Compound & Theory & Electron barrier from the first layer into the second [eV] & Hole barrier from the first layer into the second [eV] & Calculated first layer's gap [eV] & Calculated second layer's gap [eV] \\
\hline
ZnCdSe (Zn content 68.75%)/Zn$_{0.5625}$Cd$_{0.1875}$Mg$_{0.25}$S$_{0.3125}$Se$_{0.6875}$ heterostructure, (001) orientation, at the in-plane lattice constant of Zn$_{0.75}$Cd$_{0.25}$Se & HSE06 + SOC & 0.242 & 0.324 & 1.91 & 2.47 \\